DFT results

Compound & Functional & Interface energy [J m-2] \\
\hline
Y₃Si₅/Si (110), with segregated Ge & DFT (r2SCAN) & 0.93 \\
Mo₃Si/Si (100), with segregated As & DFT (r2SCAN) & 1.37 \\
YSb on H-terminated diamond(111) & DFT (r2SCAN) & 0.35 \\
Ti/Cd₂SeTe (001) & DFT (r2SCAN) & -0.764 \\
NbPt₂/AlGaN₂ (0001) & DFT (r2SCAN) & 1.80 \\
Nb/α-Ga₂O₃ (112̄0) & DFT (r2SCAN) & -2.99 \\
CrP₂/InGaP₂ (110) & DFT (r2SCAN) & 1.15 \\
Ti/InP (100) & DFT (r2SCAN) & -1.70 \\